Simulation summary

Si3N4 glass, Si antisite on the N site (Si_N), mean across sites / HSE06 (remark: this method failed its lab check in oxides; a learned potential made the glass) / effective Hubbard correlation energy U of the defect in the +1 charge state: 2.07 eV / effective Hubbard correlation energy U of the defect in the 0 charge state: -0.47 eV
MgGa2SiAs4 (I-42m), p-type conduction / HSE06 + SOC / maximum power factor divided by relaxation time at 300 K with a Seebeck coefficient magnitude of at least 100 μV/K: 8.0 ×10¹⁰ W/(m K² s) / maximum power factor divided by relaxation time at 600 K with a Seebeck coefficient magnitude of at least 100 μV/K: 32 ×10¹⁰ W/(m K² s)
Ra2FePaO6 (Fm-3m) / r2SCAN+U / unsigned on-site spin magnetic moment (Fe, w/ SOC): 4.04 μ_B
LaAgSi (P6_3/mmc) / r2SCAN / formation enthalpy: -0.62 eV per atom
BaNiIrO6 (P312), Ir-193 Moessbauer spectrometry / r2SCAN / isomer shift (IS) at the Ir site relative to Ir metal: 0.92 mm/s
La2InSi2 (Pbam) / r2SCAN / Im ε_inter at ħω = 3 eV: 13 / Im ε_inter at ħω = 5 eV: 7.9
VO(SeO3) (P21/c) / r2SCAN+U / energy above the convex hull: 8 meV/atom / calculated density: 4.16 g/cm^3
cesium trifluoromethoxide (P2_1/c) / r2SCAN / me*[010]: 0.54 m0 / electron m* at 3° relative to the a–b plane normal: 0.55 m0 / electron effective mass at 3° from the a axis: 0.57 m0